First-principles data

We ran r2SCAN+D3(BJ) on CdCl$_{3}$FKRb [#44] and found that its unit cell volume (14 atoms) is 367.5 Å³. When Ga$_{3}$Pd$_{5}$ [#65] is calculated with DFT (PBE), the unit cell volume is 240.5 Å³ and the number of formula units Z is 2. We ran r2SCAN meta-GGA on B$_{2}$CaCeO$_{6}$ [#148] and found that its unit cell volume (hexagonal axes) is 370.2 Å³, its number of formula units Z is 3 and its volume per atom is 12.34 Å³. When ScAu2NiB [P4/mmm] is calculated with SevenNet-0 (machine-learned potential), the unit cell volume is 78.24 Å³ and the number of atoms in the cell is 5. When O$_{13}$Ru$_{4}$Tl$_{4}$ [#51] is calculated with r2SCAN meta-GGA, the unit cell volume (42 atoms) is 538.0 Å³. When Zn2Cd4Se3Te3 [P3m1] is calculated with PET-OMAD-S (machine-learned potential), the unit cell volume (Z = 1) is 349.3 Å³. We ran r2SCAN meta-GGA on half-Heusler BiFeNb and found that its unit cell volume is 221.0 Å³ and its number of formula units Z is 4. When InLuZn$_{2}$ [#225] is calculated with DFT (PBEsol), the unit cell volume is 298.6 Å³ and the number of atoms in the cell is 16. When Ga5AlAs6 [P3m1] is calculated with r2SCAN+D4, the unit cell volume is 270.0 Å³ and the number of formula units Z is 1. We ran HSEsol on TlMnBr3 [Pnma] and found that its unit cell volume (20 atoms) is 565.2 Å³ and its volume per atom is 28.26 Å³. We ran MACE-MPA-0 (machine-learned potential) on Ru4Co4NiRh3 [Fmm2] and found that its unit cell volume (48 atoms) is 622.3 Å³. We ran r2SCAN meta-GGA on CuPd$_{2}$Se$_{4}$ [#227] and found that its unit cell volume (56 atoms) is 1145 Å³ and its volume per atom is 20.45 Å³. We ran r2SCAN meta-GGA on Cs$_{2}$I$_{4}$Pt [#123] and found that its unit cell volume (7 atoms) is 361.5 Å³ and its volume per atom is 51.64 Å³. We ran r2SCAN+rVV10 on La$_{2}$Mg [#139] and found that its unit cell volume (Z = 2) is 196.1 Å³. We ran r2SCAN meta-GGA on C$_{4}$HfNbTi$_{2}$ [#65] and found that its unit cell volume (Z = 2) is 176.8 Å³ and its volume per atom is 11.05 Å³. We ran DFT-LDA on Al$_{2}$In$_{4}$N$_{3}$Sb$_{3}$ [#8] and found that its unit cell volume is 482.9 Å³ and its number of atoms in the cell is 24. We ran r2SCAN meta-GGA on NiRhY [#74] and found that its unit cell volume (Z = 4) is 195.6 Å³ and its volume per atom is 16.30 Å³. We ran DFT (PBE) on CdMg$_{14}$Sb [#187] and found that its unit cell volume (16 atoms) is 363.7 Å³. We ran DFT (PBE) on zinc-blende MgSe [F-43m] and found that its unit cell volume (Z = 4) is 221.1 Å³ and its volume per atom is 27.64 Å³. When AlCu$_{2}$Sn$_{3}$ [#42] is calculated with DFT-LDA, the unit cell volume (Z = 4) is 440.6 Å³. We ran r2SCAN meta-GGA on B$_{4}$Ba$_{5}$O$_{14}$Te [#128] and found that its unit cell volume (Z = 2) is 687.4 Å³ and its volume per atom is 14.32 Å³. We ran MACE-MPA-0 (machine-learned potential) on CrAg3S4 [P-43m] and found that its unit cell volume is 239.2 Å³ and its number of formula units Z is 1. When Ti2AlN [P63/mmc] is calculated with r2SCAN+rVV10, the unit cell volume is 103.9 Å³, the number of atoms in the cell is 8 and the volume per atom is 12.99 Å³. We ran r2SCAN+U on high-pressure δ-vanadium pentoxide and found that its unit cell volume (28 atoms) is 285.6 Å³.